Compound & Symmetry & Case & Functional & Remark & Result \\
\hline
trigonal Bi2In4S9 & P-3c1, #165 & sulfur self-interstitial & hybrid DFT (HSE06) & further charges may be stable & (4+/2+) charge transition level above the VBM 0.24 eV; (4+/2+) charge transition level below the CBM 1.71 eV; (2+/0) charge transition level above the VBM 0.75 eV; (2+/0) charge transition level below the CBM 1.20 eV; (0/2-) charge transition level above the VBM 1.78 eV; (0/2-) charge transition level below the CBM 0.17 eV \\
CeCu2Al5 & Immm & - & DFT (r2SCAN) & - & V/N 17 Å^3/atom \\
Tm2Te5 & Cmcm & - & r²SCAN+rVV10 & metallic, and in good metals electrons carry most of the heat & bulk-to-shear modulus ratio 2.00; longitudinal wave velocity 3.29 km/s; transverse speed of sound 1.80 km/s; average sound speed v_avg 2.01 km/s; Debye temperature θD 196 K; glass limit of κ_lat 0.41 W m⁻¹ K⁻¹ \\
CuIn3Sb2Te2 & P-4m2 & - & r²SCAN with spin–orbit coupling & The undoped crystal's own electrons and holes change the coefficient by 10 μV/K or more up to 10¹⁹ per cm³ at 300 K, up to 10¹⁹ at 600 K and up to 10²⁰ at 900 K, and the second set's often at heavier doping and lower temperature too. Those values, of which some even have their sign reversed, hang on the gap, and on giving electrons and holes the same relaxation time. r2SCAN usually makes a gap too narrow & intrinsic thermopower at 300 K with a scattering rate proportional to the density of states -24 uV/K; intrinsic thermopower at 600 K with a scattering rate proportional to the density of states -11 uV/K; intrinsic thermopower at 900 K with a scattering rate proportional to the density of states -8 uV/K \\
CuCo4GaS8 & F-43m & - & DFT (r2SCAN) & signs depend on the cell's orientation & nonlinear optical coefficient d14 27.6 pm/V \\
hexagonal BaCaHN & P63mc, #186 & +2.4% uniaxial strain along [0001], other dimensions held & vdW-DF-cx & doubtful & hole effective mass (harmonic mean over directions) 1.767 m₀ \\
tetragonal Co3ScZr2 & P4/mmm, #123 & - & DFT (r2SCAN) & - & absorption cross section per particle volume (C_abs/V) for a small sphere immersed in water, 400 to 700 nm 10 μm²/μm³; absorption cross section per particle volume (C_abs/V) for a small sphere immersed in water, 700 to 1350 nm 7.4 μm²/μm³ \\
MnB4 & Pnnm & neutral Mn vacancy, Mn-rich & DFT (r2SCAN) & - & E_f 3.3 eV \\